{"compound": "LaRh2Sn2", "space_group": "P4/nmm", "method": "PBEsol + SOC", "superconducting energy gap [meV]": 0.26, "relative variation of the superconducting energy gap Δ [%]": 45, "superconducting London penetration depth [nm]": 66, "ξ [nm]": 210, "electronic specific heat coefficient γ including electron-phonon enhancement [mJ/(K² mol of formula units)]": 13, "sum of the spin-up and spin-down DOS at the Fermi energy [per eV per atom]": 0.69}